Simulation summary

1. ZnSnSbBi [R3m], (11-20) surface, 9.1 Å film: LDA density of electronic states g(E) within roughly 0.2 eV on either side of the Fermi level 0.130 states/eV per atom
2. Zr6ZnSb2 [P-62m], (10-10) surface, 13.2 Å film: BEEF-vdW density of electronic states g(E) within roughly 0.2 eV on either side of the Fermi level 1.028 states/eV per atom
3. AgAuCa [Imm2]: LAK density of electronic states g(E) within roughly 0.2 eV on either side of the Fermi level 0.316 states/eV per atom
4. LiTe2Ti [P-3m1], (10-10) surface, thickness t = 10.1 Å: PBEsol density of electronic states g(E) within roughly 0.2 eV on either side of the Fermi level 0.518 states/eV per atom, spin polarization P close to the Fermi level -3.08 %, maximum site-projected spin moment 0.650 μ_B